Ca4Pu3RuN8 (calcium plutonium ruthenium nitride) (R-3m) by DFT (r2SCAN) -> ħω_p 0.64 eV, Fermi velocity vF (rms) 1.05 ×10⁵ m/s, product of electrical resistivity ρ and carrier mean free path λ 140 ×10⁻¹⁶ Ω m², lowest free-carrier plasma energy 0.31 eV, Drude plasma energy (maximum over directions) 0.76 eV, resistivity scaling figure of merit ρλ for the best axis 104 ×10⁻¹⁶ Ω m²
intermetallic AgAu4Zn8 (Pmm2) by DFT (r2SCAN) -> ħω_p 6.30 eV, Fermi velocity vF (rms) 9.79 ×10⁵ m/s, product of electrical resistivity ρ and carrier mean free path λ 13.0 ×10⁻¹⁶ Ω m², lowest free-carrier plasma energy 4.68 eV, Drude plasma energy (maximum over directions) 7.47 eV, resistivity scaling figure of merit ρλ for the best axis 9.99 ×10⁻¹⁶ Ω m²
intermetallic TaNb2Au2 (I4/mmm) by DFT (r2SCAN) -> ħω_p 4.14 eV, Fermi velocity vF (rms) 4.16 ×10⁵ m/s, product of electrical resistivity ρ and carrier mean free path λ 12.6 ×10⁻¹⁶ Ω m², lowest free-carrier plasma energy 3.11 eV, Drude plasma energy (maximum over directions) 4.57 eV, resistivity scaling figure of merit ρλ for the best axis 10.8 ×10⁻¹⁶ Ω m²
HfCoSi3 (Cmmm) by DFT (r2SCAN) -> ħω_p 3.74 eV, Fermi velocity vF (rms) 5.44 ×10⁵ m/s, product of electrical resistivity ρ and carrier mean free path λ 20.4 ×10⁻¹⁶ Ω m², lowest free-carrier plasma energy 2.21 eV, Drude plasma energy (maximum over directions) 4.46 eV, resistivity scaling figure of merit ρλ for the best axis 14.2 ×10⁻¹⁶ Ω m²
intermetallic FeCuZn2 (R-3m) by DFT (r2SCAN) -> ħω_p 4.62 eV, Fermi velocity vF (rms) 5.04 ×10⁵ m/s, product of electrical resistivity ρ and carrier mean free path λ 12.9 ×10⁻¹⁶ Ω m², lowest free-carrier plasma energy 3.16 eV, Drude plasma energy (maximum over directions) 5.19 eV, resistivity scaling figure of merit ρλ for the best axis 10.2 ×10⁻¹⁶ Ω m²
intermetallic Ti2Ta2Co (I4/mmm) by DFT (r2SCAN) -> ħω_p 4.87 eV, Fermi velocity vF (rms) 3.73 ×10⁵ m/s, product of electrical resistivity ρ and carrier mean free path λ 8.31 ×10⁻¹⁶ Ω m², lowest free-carrier plasma energy 2.00 eV, Drude plasma energy (maximum over directions) 5.80 eV, resistivity scaling figure of merit ρλ for the best axis 5.95 ×10⁻¹⁶ Ω m²
Ag6Au5Sb (silver gold antimonide) (C2/m) by DFT (r2SCAN) -> ħω_p 5.95 eV, Fermi velocity vF (rms) 9.08 ×10⁵ m/s, product of electrical resistivity ρ and carrier mean free path λ 13.4 ×10⁻¹⁶ Ω m², lowest free-carrier plasma energy 5.83 eV, Drude plasma energy (maximum over directions) 6.06 eV, resistivity scaling figure of merit ρλ for the best axis 12.7 ×10⁻¹⁶ Ω m²
Mn4AlGeC2 (P-6m2) by DFT (r2SCAN) -> ħω_p 2.90 eV, Fermi velocity vF (rms) 2.76 ×10⁵ m/s, product of electrical resistivity ρ and carrier mean free path λ 18.9 ×10⁻¹⁶ Ω m², lowest free-carrier plasma energy 2.28 eV, Drude plasma energy (maximum over directions) 3.17 eV, resistivity scaling figure of merit ρλ for the best axis 16.2 ×10⁻¹⁶ Ω m²